Simulation summary

compound; symmetry; theory; remark; result
monoclinic Cu₂H; C2/m; PET-OMAD-S (machine-learned potential); -; volume of the conventional unit cell (6 atoms) 50.30 Å³
TiCl2; Fmm2; MACE-MPA-0+D3(BJ) (machine-learned potential); doubtful: it relaxed to a cell whose proportions differ from the given one's by over 8%; "cell volume 249.8 Å³; number of formula units Z 4; volume per atom 20.82 Å³"
hexagonal Nb₂FeC; P6₃/mmc; DFT-r2SCAN; -; unit cell volume (Z = 2) 111.5 Å³
4H-elemental silver; -; SevenNet-0 (machine-learned potential); -; conventional cell volume (4 atoms) 72.37 Å³
orthorhombic Bi₂TeSI₂; Pmn2₁; HSE06+D3; -; "volume of the unit cell 381.2 Å³; number of atoms in the cell 12"
wurtzite cadmium sulphide; P6₃mc; DFT (LDA); -; "cell volume (Z = 2) 95.07 Å³; volume per atom 23.77 Å³"
trigonal Ni₆GaTe₈Br₃; P3̄m1; r²SCAN+rVV10; -; conventional cell volume (36 atoms) 918.7 Å³
Mg4SSeTe2; Amm2; DFT-PBEsol; -; "volume of the unit cell 911.5 Å³; number of atoms in the cell 32"
hexagonal Pd₅In; P6̄m2; PET-MAD-S 1.6 (machine-learned potential); -; unit cell volume (6 atoms) 95.68 Å³
cubic Ag₄I₃Cl; Pm3̄m; PET-OMAD-S (machine-learned potential); -; "unit-cell volume 203.2 Å³; number of atoms in the cell 8; volume per atom 25.40 Å³"
tetragonal Zn₂SiS₄; I4̄2m; r²SCANh; -; cell volume V (Z = 2) 289.5 Å³
LaNi2In; R-3m; HSE12s+SOC; -; conventional cell volume (hexagonal axes, 12 atoms) 239.0 Å³